Calculated properties

Crystal, Space group, Theory, Remark, Result
orthorhombic perovskite CaHfS₃, -, r²SCAN, -, molar heat capacity at constant volume at 50 K 30.5 J/(mol K); molar heat capacity at constant volume at 100 K 70.5 J/(mol K); molar heat capacity at constant volume at 200 K 104.0 J/(mol K); molar heat capacity at constant volume at 298 K 114.5 J/(mol K); molar heat capacity at constant volume at 600 K 122.0 J/(mol K); molar heat capacity at constant volume at 1000 K 123.5 J/(mol K)
AlCa₂Zn₃, "P6₃/mmc, No. 194", r²SCAN, -, E above hull 0.0 meV atom⁻¹; cohesion energy 2.36 eV/atom; DOS at EF 0.32 per eV per atom; unrenormalised electronic heat capacity coefficient 4.44 mJ/(mol K²); ρ 4.22 g/cm3
AuNb₂Pt, "P4/mmm, No. 123", PBEsol+DMFT, -, electronic specific heat coefficient Cel/T 6.860 mJ/(mol K²)
CoNiS₄, "C2/m, No. 12", r2SCAN+rVV10, -, E above hull 100 meV atom⁻¹; cohesion energy 4.08 eV/atom; DOS at EF 0.26 per eV per atom; unrenormalised electronic heat capacity coefficient 3.72 mJ/(mol K²); ρ 4.49 g/cm3
Al₆BaCu, "P4/mmm, No. 123", r²SCAN, -, E above hull 32 meV atom⁻¹; cohesion energy 3.66 eV/atom; DOS at EF 0.29 per eV per atom; unrenormalised electronic heat capacity coefficient 5.44 mJ/(mol K²); ρ 3.70 g/cm3
F₆FeLiSr, "P2₁/c, No. 14", r2SCAN+U, -, 50 K vibrational entropy 17.1 J/(mol K); 100 K vibrational entropy 60.3 J/(mol K); 200 K vibrational entropy 149.4 J/(mol K); 298 K vibrational entropy 220.5 J/(mol K); 600 K vibrational entropy 363.6 J/(mol K); 1000 K vibrational entropy 475.2 J/(mol K)
glassy GeSeS (atomic ratio Ge:Se:S = 28:20:52), -, r2SCAN+rVV10, a learned potential made the glass, vibrational entropy at 300 K 3.98 k_B per atom; zero point energy EZP 39.2 meV atom⁻¹
Mg₂MnNbO₆, "P1, No. 1", r2SCAN+U, -, molar heat capacity at constant volume at 50 K 14 J/(mol K); molar heat capacity at constant volume at 100 K 59 J/(mol K); molar heat capacity at constant volume at 200 K 143 J/(mol K); molar heat capacity at constant volume at 298 K 187 J/(mol K); molar heat capacity at constant volume at 600 K 230 J/(mol K); molar heat capacity at constant volume at 1000 K 242 J/(mol K)
Ag2MgMnO4, P2/m, r2SCAN+U, -, molar heat capacity at constant volume at 50 K 28.0 J/(mol K); molar heat capacity at constant volume at 100 K 62.4 J/(mol K); molar heat capacity at constant volume at 200 K 120.0 J/(mol K); molar heat capacity at constant volume at 298 K 153.6 J/(mol K); molar heat capacity at constant volume at 600 K 185.6 J/(mol K); molar heat capacity at constant volume at 1000 K 194.4 J/(mol K)
Hf4Mn2Fe3Co3, C2/m, PBEsol+DMFT, -, electronic specific heat coefficient Cel/T 75.65 mJ/(mol K²)
AuPt₉V₂, "P4/mmm, No. 123", r²SCAN, -, E above hull 9 meV atom⁻¹; cohesion energy 5.69 eV/atom; DOS at EF 0.92 per eV per atom; unrenormalised electronic heat capacity coefficient 25.9 mJ/(mol K²); ρ 18.81 g/cm3; heat of formation with spin-orbit effects included -0.359 eV/atom
amorphous Si62B27Ba11 oxynitride with 19% N, -, r2SCAN+rVV10, a learned potential made the glass, vibrational entropy at 300 K 1.78 k_B per atom; zero point energy EZP 107 meV atom⁻¹